Simulation summary

## La11Fe4In9 [Cmmm]
GGA-PBE results
unit cell volume: 1322 Å³
number of formula units Z: 2

## cubic Co₉Se₆S₂ [Fm3̄m, cubic]
r²SCAN results
unit-cell volume (68 atoms): 1064 Å³

## monoclinic Ca₄FeNi₂C₅ [C2/m, monoclinic]
PET-OMat-S (machine-learned potential) results
remark: not the ground state
cell volume: 382.1 Å³
number of atoms in the cell: 24
volume per atom: 15.92 Å³

## hexagonal MoIr₂ [P6/mmm, hexagonal]
MACE-MPA-0 (machine-learned potential) results
conventional cell volume (3 atoms): 44.90 Å³